First-principles data

| compound | symmetry | system | theory | remark | softest optical mode frequency at q = 0 (negative if unstable) [cm-1] |
|---|---|---|---|---|---|
| AlPO4 | P21 | -2.4% biaxial strain in the (001) plane | PET-OMat-S (machine-learned potential) | - | 55.82 |
| NiFeZr4 | P4/mmm | - | hybrid DFT (HSE06) | doubtful | -276.6 |
| YAu2In | Fm-3m | on the lattice of ZrAu2In | hybrid DFT (HSE06) | - | 81.96 |
| Al5ZrY4 | P4/mmm | - | PET-OMat-S (machine-learned potential) | - | 66.35 |
| AuCaSb | P63mc | - | SevenNet-l3i5 (machine-learned potential) | - | 49.05 |
| NiCu5Pt2 | I4/mmm | -2% biaxial strain in the (100) plane | PET-OMAD-S (machine-learned potential) | - | 57.41 |
| CoPtSi | F-43m | - | hybrid DFT (HSE06) | - | 251.0 |
| Ni3La2Ge | P-6m2 | -0.5% biaxial strain in the (0001) plane | DFT (r2SCAN) | - | 73.76 |